## SSc<sub>2</sub>Se<sub>2</sub> (space group #187)
MACE-MPA-0 (machine-learned potential) results
unit cell volume: 127.3 Å³
number of formula units Z: 1